Calculations on Sr2InPuO6 [P21/c] with r²SCAN yield a hole effective mass at 9° from the normal to the ab plane of 3.0 m_e, a hole effective mass along b of 5.6 m_e and a hole effective mass at 9° from the a axis of 10 m_e. Calculations on tantalum iridium indium antimonide (Ta2Ir2InSb) [I-42d] with r²SCAN yield a mh (∥ ab) of 0.39 m_e and a mh* along c of 1.3 m_e. With r²SCAN+rVV10, we obtain for NaAg2AsCl6 [R3] a mh (∥ ab) of 7.1 m_e and a mh* along c of 5.9 m_e. With r²SCAN, we obtain for sodium copper zirconium sulfide (Na2Cu2Zr3S8) [C2/m] a hole effective mass along b of 0.31 m_e and a hole effective mass at 8° from the normal to the ab plane of 0.96 m_e. Calculations on potassium lithium zirconium selenide (KLiZrSe3) [P21/m] with r²SCAN+rVV10 yield a hole effective mass along [101] of 0.38 m_e and a hole effective mass along b of 1.1 m_e. Calculations on laffittite (AgHgAsS3) with r²SCAN yield a hole effective mass along [10−1] of 0.85 m_e, an effective mass of holes in a direction inclined at 10° to [101] of 1.4 m_e and a hole effective mass along b of 2.9 m_e. With r²SCAN+U, we obtain for cesium manganese oxide (Cs3Mn2O4) [P21/c] a hole effective mass along b of 3.3 m_e. Calculations on AgMn(IO3)3 [P-1] with r²SCAN+rVV10 yield a m* of holes at 3° from the c-axis of 14 m_e. Calculations on thallium erbium tin chloride (TlErSnCl6) [P312] with r²SCAN+rVV10 yield a mh (∥ ab) of 3.9 m_e and a mh* along c of 4.4 m_e. With r²SCAN, we obtain for barium magnesium germanide (Ba2Mg12Ge7) [P-3] a mh (∥ ab) of 1.3 m_e and a mh* along c of 0.20 m_e. Calculations on ZrGeTe3Se [Cmc21] with r²SCAN+rVV10 yield a mh* along c of 0.33 m_e, a hole effective mass along b of 0.56 m_e and an effective hole mass parallel to a of 0.93 m_e. With r²SCAN+rVV10, we obtain for C7H7NO2 [P21] a hole effective mass along b of 1.5 m_e and a m* of holes at 3° from the c-axis of 14 m_e. Calculations on rubidium iron tin chloride (Rb2FeSnCl6) [Immm] with r²SCAN+U+rVV10 yield an effective hole mass parallel to a of 0.97 m_e, a hole effective mass along b of 1.0 m_e and a mh* along c of 1.0 m_e. Calculations on Ba2SiSe4 [Ama2] with r²SCAN+rVV10 yield a mh* along c of 1.7 m_e, a hole effective mass along b of 1.8 m_e and an effective hole mass parallel to a of 1.9 m_e. Calculations on potassium promethium terbium telluride (K3Pm2TbTe6) [C2/m] with r²SCAN+rVV10 yield a hole effective mass along b of 0.39 m_e, an effective hole mass parallel to a of 0.39 m_e and a hole effective mass perpendicular to the ab plane of 2.1 m_e. Calculations on lithium cadmium indium selenide (LiCdInSe3) [Cm] with r²SCAN+rVV10 yield a hole effective mass along b of 0.36 m_e, a mh* along c of 1.1 m_e and a mh* normal to the bc plane of 10 m_e.